Calculated properties

Calculations on Ga1 Os1 Ru1 V1 (F-43m) with r2SCAN meta-GGA yield a net moment of 0.00 μB/formula unit.